Crystal & Space group & Functional & Density [g/cm³] & Energy above competing phases [meV/atom] \\
\hline
La2NiHfO6 & P21/c & r²SCAN+U & 7.76 & 9 \\